{"compound": "L12 TiZn3", "space_group": "Pm-3m", "method": "PET-OMAD-S (machine-learned potential)", "lowest optical-branch frequency at the BZ center (negative for an imaginary mode) [1/cm]": 137.4, "average linear CTE at 300 K [×10⁻⁶ K⁻¹]": 18.42, "Grüneisen parameter at 300 K": 1.861, "Cp (300 K) [J/(mol K)]": 97.64, "standard entropy at 298.15 K [J/(mol K)]": 135.96}
{"compound": "L12 Ni3Si", "method": "GGA-PBEsol", "lowest optical-branch frequency at the BZ center (negative for an imaginary mode) [1/cm]": 208.8, "average linear CTE at 300 K [×10⁻⁶ K⁻¹]": 10.70, "Grüneisen parameter at 300 K": 2.114, "Cp (300 K) [J/(mol K)]": 92.44, "standard entropy at 298.15 K [J/(mol K)]": 100.80, "measured": "linear thermal expansion coefficient = 9 10⁻⁶/K (293 to 643 K)"}
{"compound": "CdP4", "space_group": "P21/c", "method": "r²SCAN, harmonic", "r2SCAN vibrational entropy at 298 K [J/(mol K)]": 140.0, "r2SCAN frequency of the softest cell-doubling mode (imaginary shown as negative) [1/cm]": 30, "ω_max(Γ) (r2SCAN, no LO-TO splitting) [1/cm]": 479, "average phonon frequency ⟨ω⟩ calculated with r2SCAN [1/cm]": 253, "zero-point energy (ZPE) calculated with r2SCAN [meV per atom]": 47.0, "r2SCAN most negative phonon frequency (0 if no imaginary modes) [1/cm]": 0}
{"compound": "LiBeSb", "space_group": "P63mc", "system": "element: Sb", "method": "PBEsol, harmonic", "PBEsol first phonon gap edge ratio (upper/lower, 1 if gapless)": 1.46, "ZPE (PBEsol) [meV per atom]": 50.2, "phonon entropy at 298 K calculated with the PBEsol functional [J/(mol K)]": 73.8, "normalized first moment of the Sb partial phonon DOS (PBEsol) [1/cm]": 120, "Sb-sublattice mean force constant with the PBEsol functional [N/m]": 129, "DFT-PBEsol per-axis ⟨u²⟩^(1/2) of Sb at T = 0 K [Å]": 0.0365}
{"compound": "RbLuS2", "space_group": "R-3m", "method": "GGA-PBEsol", "standard entropy at 298.15 K [J/(mol K)]": 143.16}
{"compound": "SrAlSiH", "space_group": "P3m1", "system": "temperature: 300", "method": "self-consistent phonons (a learned potential corrected by r²SCAN, on DFT's structure as the potential relaxed it when warm)", "vibrational entropy at 300 K from SCPH with an r2SCAN-corrected machine-learning potential [J/(mol K)]": 89.2, "dynamical stabilization temperature (SCPH, r2SCAN-corrected potential) [K]": 0.0}
{"compound": "ordered W0.25Mo0.75", "space_group": "P4/mmm", "method": "GGA-PBEsol", "lowest optical-branch frequency at the BZ center (negative for an imaginary mode) [1/cm]": 134.8, "average linear CTE at 300 K [×10⁻⁶ K⁻¹]": 4.890, "linear thermal expansion coefficient perpendicular to the c axis at 300 K [×10⁻⁶ K⁻¹]": 5.129, "c-axis coefficient of thermal expansion (CTE) at 300 K [×10⁻⁶ K⁻¹]": 4.412, "Grüneisen parameter at 300 K": 1.684, "Cp (300 K) [J/(mol K)]": 23.85}
{"compound": "VNi8Ga", "space_group": "P4/m", "system": "double counting: fixed, kelvin: 600", "method": "PBEsol+DMFT at 600 K with a fixed double counting", "spectral weight on magnetic ions normalised to the total at the poorer edge of the DMFT energy gap, assigned 0 if there is no gap or a broad band sets it [%]": 0.0, "electronic heat capacity coefficient by DMFT [mJ/(mol K²)]": 33}
{"compound": "L10 CuPd", "space_group": "P4/mmm", "method": "PET-OMAD-S (machine-learned potential)", "average linear CTE at 300 K [×10⁻⁶ K⁻¹]": 14.23, "Grüneisen parameter at 300 K": 2.368, "Cp (300 K) [J/(mol K)]": 48.80, "standard entropy at 298.15 K [J/(mol K)]": 70.22}
{"compound": "BaCo6Ni6B6", "space_group": "R-3m", "method": "a learned potential, quasi-harmonic to first order, at constant pressure, on a structure that the potential relaxed and DFT didn't", "constant-pressure heat capacity at 300 K from a machine-learning potential [J/(mol K)]": 393}
{"compound": "RbLiSiP2", "space_group": "P4_222", "method": "r²SCAN+rVV10, harmonic", "first phonon band gap edge ratio from r2SCAN (upper/lower, 1 when there is no gap)": 1, "zero-point energy (ZPE) calculated with r2SCAN [meV per atom]": 47.3, "r2SCAN vibrational entropy at 298 K [J/(mol K)]": 138.5}
{"compound": "Sr2CdAs2", "space_group": "Cmc2_1", "system": "element: Sr", "method": "PET-OMAD, harmonic (on a structure that the potential relaxed and DFT didn't)", "ω_upper/ω_lower of the lowest phonon gap (MLIP, 1 if none)": 1, "ZPE (MLIP) [meV per atom]": 21.9, "vibrational contribution to the entropy at T = 298 K (ML potential) [J/(mol K)]": 207.5, "harmonic heat capacity at 298 K by a learned potential [J/(mol K)]": 121.0, "average vibrational frequency of Sr from a machine-learning potential [1/cm]": 110, "one-dimensional root-mean-square displacement of strontium at 298 K (MLIP) [Å]": 0.111}
{"compound": "Ca2BN2(N3)", "space_group": "R-3m", "method": "PBEsol, harmonic", "PBEsol first phonon gap edge ratio (upper/lower, 1 if gapless)": 1.31, "ZPE (PBEsol) [meV per atom]": 93.5, "phonon entropy at 298 K calculated with the PBEsol functional [J/(mol K)]": 166.4, "constant-volume heat capacity at 298 K (PBEsol, harmonic approximation) [J/(mol K)]": 138.4}
{"compound": "AlSb", "space_group": "F-43m", "system": "at 6 GPa", "method": "DFT-LDA", "Cp (300 K) [J/(mol K)]": 44.48, "standard entropy at 298.15 K [J/(mol K)]": 64.62, "measured": "AlSb (F-43m) at ambient pressure: heat capacity = 48.4 J/(mol K) (273 K); AlSb (zincblende, F-43m) at ambient pressure: standard entropy = 65 J/(mol K) (298.15 K)"}
{"compound": "CsAgTe", "space_group": "P4/nmm", "system": "element: Ag", "method": "PET-OMAD, harmonic (on a structure that the potential relaxed and DFT didn't)", "ω_upper/ω_lower of the lowest phonon gap (MLIP, 1 if none)": 1.14, "ZPE (MLIP) [meV per atom]": 13.0, "vibrational contribution to the entropy at T = 298 K (ML potential) [J/(mol K)]": 165.3, "harmonic heat capacity at 298 K by a learned potential [J/(mol K)]": 74.1, "average vibrational frequency of Ag from a machine-learning potential [1/cm]": 62, "one-dimensional root-mean-square displacement of silver at 298 K (MLIP) [Å]": 0.207}
{"compound": "YTlSe2", "space_group": "R-3m", "method": "GGA-PBEsol", "standard entropy at 298.15 K [J/(mol K)]": 180.40}